HISS predicts that orthorhombic Nb3V2W3 (Immm) has a unit cell volume of 253.6 Å³ and a number of formula units Z of 2. r2SCAN predicts that monoclinic gadolinium iodate (Gd(IO3)3) (P21/c) has a unit cell volume (52 atoms) of 797.7 Å³. rev-vdW-DF2 predicts that trigonal Zr2TiMoS8 (P-3m1) has a unit cell volume (Z = 1) of 241.6 Å³ and a volume per atom of 20.13 Å³. PBE predicts that trigonal WMoC2 (P-3m1) has a cell volume V of 42.20 Å³ and a number of atoms in the cell of 4. r2SCAN gives monoclinic Mn3SnSb (C2/m) a volume of the conventional unit cell (Z = 4) of 383.6 Å³. r²SCAN+SOC predicts that monoclinic La4Y2C3Se3 (C2/m) has a unit cell volume of 560.3 Å³, a number of formula units Z of 2 and a volume per atom of 23.34 Å³. r²SCAN+rVV10 gives CaLa2S4 (I-42d) a volume of the conventional unit cell of 650.7 Å³ and a number of formula units Z of 4. rVV10 predicts that rhombohedral zirconium ditelluride (ZrTe2) (R-3m) has a unit cell volume (hexagonal axes, 9 atoms) of 291.4 Å³ and a volume per atom of 32.38 Å³. optB86b-vdW predicts that cubic gold (Au) (Im-3m) has a unit cell volume (2 atoms) of 35.00 Å³. EAM (force field) gives tetragonal NiAgCu2 (P4mm) (remark: doubtful: it relaxed to a cell whose proportions differ from the given one's by over 8%) a unit cell volume (Z = 1) of 53.35 Å³ and a volume per atom of 13.34 Å³. RPBE gives VWCO (R3m) a cell volume (hexagonal axes, 12 atoms) of 131.7 Å³. r2SCAN predicts that rhombohedral Na2Os2O9 (R-3) has a volume of the conventional unit cell (hexagonal axes) of 581.5 Å³ and a number of formula units Z of 3. PBEsol predicts that orthorhombic La2Ni8AlSi (Immm) has a cell volume of 338.3 Å³, a number of formula units Z of 2 and a volume per atom of 14.09 Å³. r2SCAN predicts that cubic TlAlF6 (Fm-3m) has a conventional cell volume (Z = 4) of 494.7 Å³. r²SCAN+rVV10 predicts that rhombohedral Rb2NaAu3As2 (R3m) has a unit cell volume (hexagonal axes, Z = 3) of 641.3 Å³. MACE-MPA-0 (machine-learned potential) predicts that trigonal BaSrCu2Si2 (P-3m1) has a unit cell volume (6 atoms) of 144.3 Å³. PBEsol gives PaOs3 (Pm-3m) a conventional cell volume (4 atoms) of 65.40 Å³. HSE06 predicts that rhombohedral CdPbF6 (R-3) (remark: doubtful: it relaxed to a cell whose proportions differ from the given one's by over 8%) has a unit cell volume (hexagonal axes, 24 atoms) of 426.7 Å³ and a volume per atom of 17.78 Å³. r2SCAN gives MgZnTe2 (P3m1) a unit cell volume of 124.6 Å³ and a number of atoms in the cell of 4. r2SCAN gives cubic perovskite sodium tantalate a unit cell volume of 61.57 Å³ and a number of atoms in the cell of 5. MS0 predicts that rhombohedral La2GeTiO6 (R-3) has a unit cell volume (hexagonal axes) of 404.7 Å³, a number of formula units Z of 3 and a volume per atom of 13.49 Å³. PBEsol gives monoclinic Sr2LaInTe4 (P2/m) a volume of the unit cell (Z = 1) of 283.5 Å³. r2SCAN gives triclinic Sr2Te3Se (P1) a unit cell volume of 210.7 Å³ and a number of formula units Z of 1. r2SCAN predicts that monoclinic Hf5C4O (C2/m) has a unit cell volume of 247.6 Å³ and a number of atoms in the cell of 20.